With HSE06+D3, we obtain for C14H14Cl2ZnN2O in P-1, No. 2 (remark: doubtful) a conduction-band effective mass of 5.24 m₀.
With r²SCAN, we obtain for AgF (silver fluoride) in P63/mmc, No. 194 a conduction-band effective mass of 0.42 m₀.